First-principles data

* InNb3O9 (space group P21), holes: HSE06+SOC (remark: The holes are so heavy that they may hop rather than move in bands, which the calculation assumes) maximum PF/τ at 300 K 15 ×10¹⁰ W/(m K² s), maximum PF/τ at 600 K 20 ×10¹⁰ W/(m K² s), maximum PF/τ at 900 K 20 ×10¹⁰ W/(m K² s)
* Ra₂MnThO₆ (space group No. 225): r²SCAN+SOC orbital magnetic moment of manganese with spins along [1 1 1̄] -0.035 μ_B, orbital magnetic moment of manganese with spins along [1 1̄ 0] -0.035 μ_B
* BaScF₆ (space group No. 166): r2SCAN distance between the nearest scandium and fluorine atoms 2.01 Å, distance between the nearest barium and fluorine atoms 2.73 Å
* TaVB (space group No. 62): r2SCAN modulus of the vanadium nuclear quadrupole coupling e²Qq/h 1.63 MHz, highest V NQR frequency 0.344 MHz, EFG Vzz (B) -0.30 ×10²¹ V/m², EFG asymmetry parameter η at the B site 0.49, modulus of the boron nuclear quadrupole coupling e²Qq/h 0.298 MHz, highest B NQR frequency 0.155 MHz
* FeB-type titanium monoboride: MS2 ΔEf -0.84 eV/atom; vs measured: formation enthalpy = -160.2 kJ/mol (orthorhombic, 298 K)
* HoOCl (space group P4/ncc), orbitals: Cl Ho O: r²SCAN+rVV10 monolayer VBM Cl(s) fraction 0.00 %, Cl p-orbital character of the VBM in the freestanding monolayer 6 %, monolayer VBM Ho(s) fraction 0.00 %, Ho d-orbital contribution to the VBM of an isolated layer 4 %, monolayer VBM O(s) fraction 0.00 %, O p-orbital character of the VBM in the freestanding monolayer 88 %
* a-SiO₂/largely crystalline HfO₂ stack with a dipole layer of 50% Ca/50% Pb oxide: r²SCAN with HSE06's opening (remark: a learned potential made the glass) calculated slab band gap 4.182 eV
* Na₂Al(OH)₄Cl (space group No. 129), conduction-band electrons: HSE06+SOC thermopower S with 1e+18 carriers/cm³ at 300 K -394 μV/K, thermopower S with 1e+19 carriers/cm³ at 300 K -204 μV/K, thermopower S with 1e+20 carriers/cm³ at 300 K -64 μV/K
* AuAsS (space group No. 29): r²SCAN+SOC (remark: The undoped crystal's own electrons and holes change the coefficient by 10 μV/K or more up to 10¹⁸ per cm³ at 600 K and up to 10¹⁹ at 900 K, and the second set's often at heavier doping and lower temperature too. Those values hang on the gap, and on giving electrons and holes the same relaxation time. r2SCAN usually makes a gap too narrow. HSE06 gives these bands a gap of 0.84 eV) intrinsic c-axis thermopower at 300 K -369 μV/K, intrinsic c-axis thermopower at 600 K -204 μV/K, intrinsic c-axis thermopower at 900 K -133 μV/K
* 4H-gallium(II) selenide: r²SCAN with independent particles and HSE06's gap variation of the optical absorption onset with polarisation 1.39 eV, independent-particle electronic dielectric constant 7.35, theoretical maximum solar cell efficiency for a film 500 nm thick 17.9 %, α(589 nm) 1.11 per μm; vs measured: GaSe (phase not stated): electronic permittivity = 7.443 (high frequency)
* AgCuZnSiTe₄ (space group No. 82), substitutional aluminum impurity at the zinc site: r²SCAN+rVV10 with HSE06 band edges (remark: further charges may be stable) donor level (+/0) above Ev 0.97 eV, donor level (+/0) below Ec 0.01 eV
* V₅Ru₆Ga (space group No. 65), 99Ru Mössbauer spectrum: r2SCAN mean isomer shift δ with respect to metallic ruthenium -0.05 mm/s
* Pd₅Pt₂ (space group No. 12): r2SCAN magnetic polarization J 0.32 T, Fermi-level spin polarization -43 %
* BaCu(CO3)F2 (space group Pbcm): r2SCAN single-crystal elastic constant C11 124 GPa, single-crystal elastic constant C12 63.1 GPa, single-crystal elastic constant C13 40.6 GPa, single-crystal elastic constant C22 142 GPa, single-crystal elastic constant C23 41.3 GPa, single-crystal elastic constant C33 96.1 GPa
* CaYPt4 (space group F-43m): r2SCAN L* 79, CIE a* -2, CIELAB b* -2, C*ab 3
* Al₂O₃–SiO₂ glass (34.2 mol% Al₂O₃, 65.8 mol% SiO₂): r²SCAN+rVV10 (remark: a learned potential made the glass) ρ 2.63 g/cm³